Calculated properties

PET-OMat-S (machine-learned potential) predicts that Ga2ReTi2 in P4/mbm has a volume of the unit cell (10 atoms) of 154.1 Å³.

rev-vdW-DF2 predicts that α-PtO2 in P-3m1 has a volume of the unit cell (3 atoms) of 35.34 Å³.

r²SCAN gives MnLi3Sb2 in P-4m2 a volume of the unit cell of 125.3 Å³ and a number of formula units Z of 1.

PET-MAD-S 1.6 (machine-learned potential) gives Na3InF6 in P21/c a volume of the unit cell (20 atoms) of 265.5 Å³.

r²SCAN gives Ba2Ce2Mg2N5 in P-3m1 a volume of the unit cell (Z = 1) of 185.9 Å³.

r²SCAN predicts that Ra2BaAg3P3 in P-62m has a volume of the unit cell of 245.7 Å³, a number of formula units Z of 1 and a volume per atom of 27.30 Å³.

r2SCAN+rVV10 predicts that TlSbO3 in P-31m has a volume of the unit cell (10 atoms) of 228.1 Å³.

r²SCAN predicts that BiSr2I in R-3m has a volume of the unit cell (hexagonal axes) of 496.2 Å³ and a number of atoms in the cell of 12.